Calculated properties

r2SCAN+rVV10 run on F-43m GaAs(110) on Pm-3m TlCl(110), fit 2 finished: W_sep = 0.391 J/m², shortest film–substrate distance = 2.37 angstrom, interfacial dipole energy = 1.08 eV
r2SCAN+D3(BJ) run on In4TeSe2S in Cm, -3% biaxial strain in the (100) plane finished: distance from Se to its farthest first-shell neighbor = 2.640 angstrom, perpendicular strain ε⊥ along the (100) normal = 2.244 %
DFT (PBEsol) run on BaLaNO in R3m finished: formation enthalpy = -1.99 eV per atom
DFT (r2SCAN) run on ZrNbGe2Sb2 in P4mm finished: shear modulus G = 85.0 GPa, modulus of elasticity in tension = 205 GPa, Poisson coefficient = 0.21, mass density = 7.88 g/cm³, bulk modulus = 117 GPa, universal anisotropy index A^U = 0.14
r2SCAN + spin-orbit coupling run on BaBi2O5 in Cmcm (remark: The undoped crystal's own electrons and holes change the coefficient by 10 μV/K or more up to 10²⁰ per cm³ at 300 K, up to 10²¹ at 600 K and up to 10²¹ at 900 K, and the second set's often at heavier doping and lower temperature too. Those values, of which some even have their sign reversed, hang on the overlap, and on giving electrons and holes the same relaxation time. r2SCAN can close a real gap. HSE06 gives these bands no gap) finished: Seebeck coefficient along a at zero doping and T = 300 K = 53 uV/K, Seebeck coefficient along a at zero doping and T = 600 K = 58 uV/K, Seebeck coefficient along a at zero doping and T = 900 K = 51 uV/K, b-axis Seebeck coefficient αb (undoped, T = 300 K) = -50 uV/K, b-axis Seebeck coefficient αb (undoped, T = 600 K) = -33 uV/K, b-axis Seebeck coefficient αb (undoped, T = 900 K) = -29 uV/K
DFT (r2SCAN) run on Mn2AlCr3S8 in R-3m finished: bulk modulus B = 89 GPa
DFT (r2SCAN) run on RbCeCu2P2 in P-3m1 finished: average Bader charge of Rb = 0.75 e, average Bader charge of Ce = 1.62 e, average Bader charge of Cu = 0.02 e, average Bader charge of P = -1.20 e
HSEsol run on Ni3Sn-type lanthanum trialuminide finished: cell volume per atom = 21.8 Å^3/atom
DFT (r2SCAN) run on ScNi4Sb in F-43m finished: free-carrier plasma frequency = 1.45 eV, square root of the mean-square Fermi velocity = 1.49 ×10⁵ m/s, figure of merit ρ0λ = 40.6 ×10⁻¹⁶ Ω m²
DFT (PBEsol) run on NaCaLuF6 in P3 (remark: doubtful) finished: directionally averaged hole effective mass (harmonic mean) = 6.022 m_e
hybrid DFT (HSE06) run on SiSeS in Cmmm, Al on Si's site (remark: further charges may be stable) finished: trap level Et − Ev (0/-1) = 0.73 eV, trap depth Ec − Et (0/-1) = 2.31 eV
HSE06+D3(BJ) run on Ga2TeS4 in C2/m (remark: doubtful: it includes the strain energy of another functional's geometry) finished: formation enthalpy = -0.60 eV per atom